DFT results

B2Er3Ni13 (#191)
functional: r2SCAN meta-GGA
unit cell volume: 221.6 Å³
number of atoms in the cell: 18

BCCo2Pt2Y4 (#139)
functional: r2SCAN meta-GGA
volume of the unit cell (Z = 2): 359.3 Å³